First-principles data

Compound & Space group & Functional & Unit cell volume (16 atoms) [Å³] \\
\hline
Rb4Cd2PbSn & #38 & DFT (r2SCAN) & 676.0 \\